{"formula": "Ru3SiGe4", "sg": "P3m1", "xc": "DFT-r2SCAN", "unit cell volume (Z = 1) [Å³]": 141.4}
{"formula": "Co1 Ga1 Ni2", "sg": "P4/mmm", "xc": "DFT-r2SCAN", "volume of the unit cell [Å³]": 45.31, "number of formula units Z": 1}
{"formula": "BaPdF4", "sg": "Cmc21", "xc": "DFT-r2SCAN", "unit cell volume [Å³]": 392.2, "number of atoms in the cell": 24}
{"formula": "Ca1 Cu1 Y2", "sg": "P4/mmm", "xc": "DFT-r2SCAN", "volume of the unit cell [Å³]": 116.7, "number of atoms in the cell": 4}